CuAu-ordered AlAs2In (space group P-4m2), electrons
functional: r2SCAN + spin-orbit coupling
thermopower at 600 K for a doping level of 1e+18 cm⁻³: -295 uV/K
thermopower at 600 K for a doping level of 1e+19 cm⁻³: -131 uV/K
thermopower at 600 K for a doping level of 1e+20 cm⁻³: -96 uV/K